Calculated properties

* BaSr2Mn2Si4O14 [C2]: r²SCAN+U shifted to the HSE06 gap long-wavelength refractive index 1.76, clamped-ion dielectric permittivity ε(∞) 3.09, index of refraction at 589 nm 1.78, optical birefringence (λ → ∞) 0.066, birefringence at 589 nm 0.078, Abbe's number 38; vs experiment: refractive index 1.792 (taikanite, at 589 nm, middle principal value)